Calculated properties

[r²SCAN] Ti7SiN8 [Fm-3m], interstitial P (remark: with one N atom pushed out of its site): volume occupied by a single inserted P atom = 23.6 Å3